According to r²SCAN, tetragonal SrPd$_2$Si$_2$ (I4/mmm) has an electrons part of heat capacity of 2.0 J/(mol K).